crystal & symmetry & system & theory & remark & result & measured \\
\hline
U$_{20}$Si$_{16}$C$_{3}$ & #191 & - & r²SCAN & - & volume 20 Å3/atom & - \\
Ba3Ga2O6 & P21/c & - & r²SCAN & - & heat of formation -2.6 eV atom⁻¹ & - \\
NaTlRaO$_{3}$ & #15 & - & r²SCAN & - & sodium electric field gradient (V$_{zz}$) -0.70 ×10²¹ V/m²; EFG asymmetry (Na) 0.99; magnitude of the Na quadrupole coupling constant 1.75 MHz; highest Na NQR frequency 1.01 MHz; thallium electric field gradient (V$_{zz}$) -17.2 ×10²¹ V/m²; EFG asymmetry (Tl) 0.86 & - \\
DyNiGa$_{4}$ & #63 & - & r²SCAN & metallic, and in good metals electrons carry most of the heat & B/G ratio 1.86; v$_{l}$ 4.54 km s⁻¹; transverse sound velocity 2.54 km s⁻¹; mean sound velocity v$_{m}$ 2.83 km s⁻¹; Θ$_{D}$ 329 K; minimum lattice contribution to the thermal conductivity 0.82 W/(m K) & - \\
Ba$_{8}$Au$_{3}$Zn & #166 & - & r²SCAN+rVV10 & - & Fermi-level DOS including spin-orbit effects 1.20 per eV per atom & - \\
SrAu$_{2}$O$_{4}$ & #88 & - & r²SCAN & - & electron effective mass in the ab plane 2.3 m_0; conduction-band effective mass along c 5.4 m_0 & - \\
Ca3PuO6 & R-3 & - & r²SCAN & - & total spin magnetic moment with spin-orbit coupling 0.93 μB per formula unit & - \\
CdMn$_{4}$Se$_{5}$ & #63 & - & r²SCAN+rVV10 & - & max. atomic moment 4.34 Bohr magnetons; saturation magnetic polarisation J$_{s}$ 0.00 T; energy gain of the FM state over the most stable alternative spin configuration -148 meV per magnetic atom & - \\
LiGaAs$_{2}$O$_{7}$ & #5 & - & r²SCAN & - & mean on-site interatomic force constant (IFC) for Li 44 N/m; mean on-site interatomic force constant (IFC) for Ga 270 N/m; mean on-site interatomic force constant (IFC) for As 781 N/m; mean on-site interatomic force constant (IFC) for O 292 N/m & - \\
ZrF4·3H2O & P21/c & - & r²SCAN+rVV10 & - & formation energy relative to the convex hull 0.0 meV/atom; atomization energy per atom 4.45 eV atom⁻¹; crystal density 2.87 g cm⁻³ & ZrF4(H2O)3 (P-1): density 2.792 g/cm³ (single crystal) \\
CoNi$_{4}$GaTe$_{2}$ & #166 & - & r²SCAN & - & crystal density 8.45 g cm⁻³; atomization energy per atom 3.99 eV atom⁻¹; density of states at the Fermi level 0.50 per eV per atom & - \\
NiZrN$_{2}$ & #12 & - & r²SCAN & - & volume 11 Å3/atom & - \\
amorphous germanium-tellurium-selenium (13 at.% Ge, 22 at.% Te and 65 at.% Se) & - & - & r²SCAN+rVV10 & a learned potential made the glass & static dielectric constant 13.3 & - \\
ScPt$_{2}$B(11$\bar{2}$0) surface & #180 & - & r²SCAN & - & surface formation energy 1.9 J m-2 & - \\
MoO$_{3}$ & #63 & - & r²SCAN with spin–orbit coupling & - & intrinsic thermopower at 900 K with a scattering rate proportional to the density of states -924 μV K⁻¹ & - \\
ZrPtPd2 & P4/mmm & - & r²SCAN & - & unit-cell parameter a 3.985 Å; unit cell dimension c 4.048 Å & - \\
BeZn$_{2}$Se$_{3}$ & #156 & under an applied pressure of 1 GPa & HISS & - & lowest optical phonon frequency at Γ (imaginary shown as negative) 54.30 1/cm & - \\
La$_{2}$InS$_{4}$Cl & #12 & - & PBEsol & - & calculated band gap 1.0 eV & - \\
BaSrSn & F-43m & - & PET-OMAD-S (machine-learned potential) & - & volume 44 Å3/atom & - \\
CaAu$_{2}$GeS$_{2}$Se$_{2}$ & #5 & (100) in-plane biaxial strain of -2.4% & HSE06+D3 & - & calculated band gap 2.0 eV & - \\
TiMo$_{4}$Ga$_{2}$ & #25 & - & r²SCAN & - & heat of formation -0.3 eV atom⁻¹ & - \\
CaRhIn$_{4}$ & #51 & mobile electrons & HSE06 with spin–orbit coupling & - & thermoelectric power at 600 K and a carrier density of 1e+18 cm⁻³ 1 μV K⁻¹; thermoelectric power at 600 K and a carrier density of 1e+19 cm⁻³ 1 μV K⁻¹; thermoelectric power at 600 K and a carrier density of 1e+20 cm⁻³ 1 μV K⁻¹; thermoelectric power at 600 K and a carrier density of 1e+21 cm⁻³ 3 μV K⁻¹ & - \\
TaRuAs & #216 & As-site Ge & HSE06 & - & transition level ε(0/-1) measured from the VBM 0.01 eV; transition level ε(0/-1) measured down from the CBM 1.32 eV & - \\
LiUBr$_{6}$ & #5 & - & r²SCAN+rVV10 & - & total magnetic moment per atom 0.0 μ_B/atom & - \\